DFT results

r2SCAN predicts that Ca3In12Sn in P4/mmm has an average Bader volume of Ca of 14.7 Å³, an average Bader volume of In of 28.7 Å³ and an average Bader volume of Sn of 27.9 Å³.
r2SCAN gives Ti3Co2Au in P4/mmm a volume per atom of 14.5 Å^3/atom.
r²SCAN+rVV10 predicts that the (010) surface of Cd1 Se1 Te4 Zn4 in Imm2, #44 (Te termination above Zn and Zn, from the bulk band edges) has a VBM depth below vacuum of 5.45 eV.
r²SCAN with HSE06 band edges gives a Ce-for-Li substitution in Li4 O5 U1 in I4/m, #87 (remark: further charges may be stable) a number of unpaired spins in charge state +3 of 0.00 and a number of unpaired spins in charge state +2 of 1.